Simulation summary

With DFT-HSE06, we obtain for chlorine incorporated on the selenium sublattice next to a missing tungsten atom (Cl$_{\mathrm{Se}}$–V$_{\mathrm{W}}$) in 2H-WSe$_2$ (space group P6$_3$/mmc) a transition level above valence band (0/-1) of 0.51 eV, a transition level below conduction band (0/-1) of 0.93 eV, a transition level above valence band (-1/-2) of 1.02 eV and a transition level below conduction band (-1/-2) of 0.43 eV.
With DFT-HSE06, we obtain for a hydrogen interstitial (H$_{\mathrm{i}}$) in beta-GeSe$_2$ (space group P2$_1$/c) (remark: further charges may be stable) a transition level above valence band (+1/-1) of 1.69 eV and a transition level below conduction band (+1/-1) of 0.83 eV.
With r2SCAN+rVV10 with HSE06 band edges, we obtain for a missing cadmium atom (V$_{\mathrm{Cd}}$) in CdAlAsSe (space group R3m) (remark: further charges may be stable) a transition level above valence band (-1/-2) of 1.23 eV and a transition level below conduction band (-1/-2) of 0.78 eV.
With DFT-HSE06, we obtain for oxygen incorporated on the nitrogen sublattice (O$_{\mathrm{N}}$) in α-TiNI a transition level above valence band (+1/0) of 0.55 eV and a transition level below conduction band (+1/0) of 0.00 eV.
Calculations on chlorine incorporated on the selenium sublattice (Cl$_{\mathrm{Se}}$) in BiSe$_2$ (space group C2/m) (Wyck. 4i, x/a = 0.35, y/b = 0, z/c = 0.39) with DFT-HSE06 yield a transition level above valence band (+1/0) of 1.03 eV and a transition level below conduction band (+1/0) of 0.00 eV.
With DFT-HSE06, we obtain for a missing indium atom (V$_{\mathrm{In}}$) in Sc$_4$In$_2$O$_9$ (space group P$\bar{3}$c1) a transition level above valence band (+2/0) of 1.20 eV, a transition level below conduction band (+2/0) of 4.23 eV, a transition level above valence band (-2/-3) of 1.63 eV and a transition level below conduction band (-2/-3) of 3.80 eV.
Calculations on C on O's site in BaSn2O2(OH)2 (space group P21/m) (site 2e at 0.79 0.25 0.71) with r2SCAN+rVV10 with HSE06 band edges yield a transition level above valence band (+2/0) of 0.56 eV, a transition level below conduction band (+2/0) of 2.09 eV and a transition level above valence band (0/-2) of 2.38 eV.
With DFT-HSE06, we obtain for Cl on O's site in HgCd2O3 (space group R-3m) (site 3b at 0 0 0.5) (remark: further charges may be stable) a transition level above valence band (+1/0) of 1.30 eV and a transition level below conduction band (+1/0) of 0.02 eV.
With DFT-HSE06, we obtain for a hydrogen interstitial (H$_{\mathrm{i}}$) in Hg$_2$(AsO$_4$)F (space group C2/c) a transition level above valence band (+1/0) of 2.18 eV and a transition level below conduction band (+1/0) of 0.03 eV.
Calculations on aluminum incorporated on the zinc sublattice (Al$_{\mathrm{Zn}}$) in Sr$_2$Zn$_2$O$_2$SeS (space group P3m1) (crystallographic site 1c: x/a = 2/3, y/b = 1/3, z/c = 0.78) with r2SCAN with HSE06 band edges yield a transition level above valence band (+1/0) of 3.06 eV and a transition level below conduction band (+1/0) of 0.03 eV.
Calculations on magnesium incorporated on the indium sublattice (Mg$_{\mathrm{In}}$) in ordered In$_{0.5}$Ga$_{0.5}$N (space group I$\bar{4}$2d) with r2SCAN with HSE06 band edges yield a transition level above valence band (0/-1) of 0.04 eV and a transition level below conduction band (0/-1) of 1.45 eV.
Calculations on a missing gallium atom (V$_{\mathrm{Ga}}$) in melt-quenched amorphous indium-gallium-zinc-oxygen (14.3 at.% In, 14.3 at.% Ga, 14.3 at.% Zn and 57.1 at.% O) (⟨…⟩ over sites) with DFT-r2SCAN (remark: the same calculation in HSE06 failed its lab check; a learned potential made the glass) yield a transition level above valence band (-1/-2) of 0.87 eV, a transition level above valence band (-2/-3) of 0.78 eV and a transition level above valence band (-1/-3) of 0.82 eV.
With DFT-HSE06, we obtain for magnesium incorporated on the titanium sublattice next to a hydrogen interstitial (Mg$_{\mathrm{Ti}}$–H$_{\mathrm{i}}$) in anatase (TiO$_2$) (remark: the host may rearrange around Mg_Ti–H_i(+1)) a transition level above valence band (+1/-1) of 1.01 eV and a transition level below conduction band (+1/-1) of 2.63 eV.
With DFT-HSE06, we obtain for a missing germanium atom (V$_{\mathrm{Ge}}$) in Ge$_3$TeSe$_2$ (space group P3m1) (Wyckoff position 1b at (1/3, 2/3, 0.32)) (remark: further charges may be stable) a transition level above valence band (0/-1) of 0.00 eV, a transition level below conduction band (0/-1) of 0.69 eV, a transition level above valence band (-1/-2) of 0.00 eV and a transition level below conduction band (-1/-2) of 0.69 eV.
Calculations on a missing zinc atom (V$_{\mathrm{Zn}}$) in ordered Cd$_{0.25}$Zn$_{0.75}$Te (space group P$\bar{4}$3m) with r2SCAN+rVV10 with HSE06 band edges (remark: further charges may be stable) yield a transition level above valence band (-1/-2) of 0.59 eV and a transition level below conduction band (-1/-2) of 1.45 eV.
Calculations on F on O's site in PdSeO3 (space group C2/m) (site 8j at 0.22 0.31 0.71) with r2SCAN+rVV10 with HSE06 band edges yield a transition level above valence band (+1/0) of 1.22 eV, a transition level below conduction band (+1/0) of 0.98 eV, a transition level above valence band (0/-1) of 1.81 eV and a transition level below conduction band (0/-1) of 0.38 eV.